Au2Cr3V3 (R-3), periodic 2/2 multilayer by DFT-PBEsol => theoretical VBM–CBM gap 0.00 eV